First-principles data

lithium chromium fluoride Li2CrF6 [P4_2/mnm]; r2SCAN+rVV10 (remark: the magnetic order is undecided); magnetic moment 2.00 μB/formula unit
Mo-Pt-Co compound MoPt3Co2 [P-6m2]; LDA (remark: another spin order may be lower); magnetic moment 4.19 μB/formula unit